DFT results

TiP2O6F2 (P-3m1); optB88-vdW (remark: doubtful: it relaxed to a cell whose proportions differ from the given one's by over 8%); unit cell volume (11 atoms) 134.5 Å³; volume per atom 12.23 Å³
Pd5AgTe (P4/mmm, No. 123); r2SCAN+rVV10; unit cell volume (7 atoms) 119.0 Å³
KNa2Cu3P2 (R-3m, No. 166); HSEsol; unit cell volume (hexagonal axes, Z = 3) 465.8 Å³
Dy2SeS (R-3m); DFT-r2SCAN; unit cell volume (hexagonal axes) 267.1 Å³; number of atoms in the cell 12